First-principles data

When Mn2Pd2PtAu2 (C2/m, monoclinic) is calculated with r2SCAN, the DOS at E_F is 0.35 per eV per atom.
When Hf2Ni3Si4 (Cmce, orthorhombic) is calculated with r2SCAN, the DOS at E_F is 0.33 per eV per atom.
We ran r2SCAN+rVV10 on Y6Si2SbSe3 (C2/m, monoclinic) and found that its DOS at E_F is 0.18 per eV per atom.
We ran r2SCAN on Fe7Al4Ge6 (Im-3m, cubic) and found that its DOS at E_F is 0.33 per eV per atom.
When Pd7InBi2Sb2 (C2/m, monoclinic) is calculated with r2SCAN, the DOS at E_F is 0.39 per eV per atom.
We ran r2SCAN on La4PtAg2In (R-3m, rhombohedral) and found that its DOS at E_F is 0.72 per eV per atom.
We ran r2SCAN+rVV10 on BaLa4Sb5 (Immm) and found that its DOS at E_F is 0.56 per eV per atom.
When CaMnGe2 (P21/m) is calculated with r2SCAN, the DOS at E_F is 0.40 per eV per atom.
When Ba2InSn2 (C2/m, monoclinic) is calculated with r2SCAN, the DOS at E_F is 0.17 per eV per atom.
We ran r2SCAN on SrIrAl9 (P63/mmc) and found that its DOS at E_F is 0.34 per eV per atom.
When Sc4Cu2AuZn (R-3m, rhombohedral) is calculated with r2SCAN, the DOS at E_F is 0.70 per eV per atom.
When La2PtGa2 (C2/m, monoclinic) is calculated with r2SCAN, the DOS at E_F is 0.72 per eV per atom.